DFT results

Crystal	Symmetry	Case	Functional	Remark	Result	experiment
anhydrite (CaSO₄)	Cmcm	-	r²SCAN	-	formation energy -2.39 eV/atom	formation enthalpy = -1425.2 kJ/mol (single crystal, 298 K)
Cl as an interstitial at the interface of Ge on Si(110)	-	1.59×10¹⁴ per cm²	HSE	another sort of site lies lower	segregation energy (from the interior of Si) -0.11 eV; segregation energy (from the interior of Ge) -0.01 eV; partition energy (inside Ge less inside Si) -0.10 eV	-
chalcopyrite MgSnAs2	I-42d	Fe on Sn's site	HSE	-	transition level above valence band (-1/-2) 1.28 eV; transition level below conduction band (-1/-2) 0.01 eV	-
CuMnPdO₄	Imma	-	PBEsol+U	-	highest polar longitudinal frequency 579 cm-1	-
Rh(001)–lithium metasilicate-type Li₂SiO₃(100) interface	-	-	r²SCAN+rVV10	this method failed a lab check: a work of adhesion's change between two substrates	work of separation 0.810 J/m²; work of adhesion (at most twice the metal's surface energy) 0.806 J/m²; contact angle 138 degrees	-
Na₂Sr₆Ir (1 1 1)	Fm3̄m	-	r²SCAN	-	surface energy 0.27 J/m2	-
TiTaC₂	P4/mmm	evaluated at temperature T = 300 K	r²SCAN	-	frequency below which heat is carried (50%) 100 cm-1; frequency below which heat is carried (90%) 206 cm-1	-
Ca2CuO2F2	I4/mmm	-	r²SCAN	-	hole mass (in the ab plane) 0.31 m_e	-
SrHoAgTe3	P21/m	-	HSE	4f levels left out	calculated least direct gap 1.29 eV; calculated band gap with spin-orbit coupling 1.05 eV; calculated least direct gap with spin-orbit coupling 1.13 eV	-
Pb₂CuO₂Cl₂	I4/mmm	-	r²SCAN+rVV10	-	distance to the next valence band of its spin 0.39 eV	-
Y₂Ni₂Te	P6̄m2	-	GGA-PBEsol	-	volume 21.5 Å³/atom	-
inverse trirutile Cr₂WO₆	P4₂/mnm	evaluated at temperature T = 300 K	r²SCAN+U	-	lattice thermal conductivity within one 100 nm grain (a) 12 W/(m K); lattice thermal conductivity within one 100 nm grain (b) 12 W/(m K); lattice thermal conductivity within one 100 nm grain (c) 12 W/(m K)	-
Mg₂Ga	Pnma	-	r²SCAN	-	states at the Fermi level per eV per atom of its element (Ga 4s) 0.073; states at the Fermi level per eV per atom of its element (Ga 4p) 0.53	-
Sr₂HfSe₄	Pbam	-	HSE	-	calculated band gap 1.87 eV	-
Ba₂ZnUO₆	Fm3̄m	-	r²SCAN+U	-	shear modulus 50 GPa; Young's modulus 133 GPa	-
PtAg₄Au	C2/m	-	r²SCAN	-	states at the Fermi level per eV per atom of its element (Pt 5d) 0.28; states at the Fermi level per eV per atom of its element (Ag 4d) 0.045; states at the Fermi level per eV per atom of its element (Au 5d) 0.071	-
TiRhSi	P63/mmc	-	PBEsol+SOC	-	volume 13.7 Å³/atom	-
Cd4SnSiO8	I-4	-	MACE-MPA-0 (machine-learned potential)	-	lowest optical phonon at the zone centre (negative if imaginary) 47.30 cm⁻¹	-
BaFeRuAs₂	I4̄m2	-	r²SCAN	-	field gradient Vzz (Ba) -9.13 ×10²¹ V/m²; field gradient's asymmetry (Ba) 0.02; quadrupole coupling size (Ba) 52.1 MHz; highest NQR line (Ba) 26.0 MHz; field gradient Vzz (Fe) 1.38 ×10²¹ V/m²; field gradient's asymmetry (Fe) 0.07	-
SrScO(AsO4)	C2/c	-	r²SCAN	-	r2SCAN gap without the coupling 3.57 eV	-
Fm-3m PtIn2(111) on P63mc ZnS(0001)A [4H polytype]	-	-	r²SCAN+rVV10	this method failed a lab check: work of separation	work of separation 0.78 J/m²	-
WMo2Cr	F-43m	-	r²SCAN	-	states at the Fermi level per eV per atom of its element (W 5d) 0.26; states at the Fermi level per eV per atom of its element (Mo 4d) 0.34; states at the Fermi level per eV per atom of its element (Cr 3d) 0.52	-
Li₅NbO₅	C2/m	free holes	HSE06+SOC	-	Seebeck coefficient at 900 K (doping 1e+18 per cm³) 851 μV/K; Seebeck coefficient at 900 K (doping 1e+19 per cm³) 653 μV/K; Seebeck coefficient at 900 K (doping 1e+20 per cm³) 455 μV/K; Seebeck coefficient at 900 K (doping 1e+21 per cm³) 260 μV/K	-
tetragonal SnO₂(100)/zircon-type CaCrO₄(100) stack	-	-	r²SCAN+rVV10	-	work of separation 0.397 J/m²; shortest distance across 2.20 Å; interface dipole 0.866 eV	-